{"formula": "Mg2SeS", "sg": "R-3m", "case": "(10-14) surface", "xc": "DFT (r2SCAN)", "semilocal ionisation potential IP = E_vac − E_V [eV]": 5.24, "surface semilocal EA [eV]": 2.58}
{"formula": "perovskite lanthanum scandate", "case": "(100) face, atoms: as cut, against: GaAs", "xc": "DFT (r2SCAN)", "semilocal ionisation potential IP = E_vac − E_V [eV]": 7.45, "surface semilocal EA [eV]": 2.93}
{"formula": "Sb2P2TeO8(PO4)2(P2O7)", "sg": "R-3", "case": "(0001) surface", "xc": "r²SCAN+rVV10", "semilocal ionisation potential IP = E_vac − E_V [eV]": 10.18, "surface semilocal EA [eV]": 8.12}